1. B20 CoSi (P213), at 4.5 GPa: PET-OMAD-S (machine-learned potential) lowest optical phonon at the zone centre (negative if imaginary) 197.8 cm⁻¹, mean linear thermal expansion coefficient at 300 K 8.062 10⁻⁶/K, mean Grüneisen parameter at 300 K 1.772, heat capacity at constant pressure at 300 K 42.48 J/(mol K), entropy at 298.15 K 39.76 J/(mol K) [experiment: CoSi (P213) at ambient pressure: linear thermal expansion coefficient 11.1 10⁻⁶/K (293 to 1073 K), heat capacity 44.335 J/(mol K) (298.15 K), standard entropy 42.7 J/(mol K) (298 K)]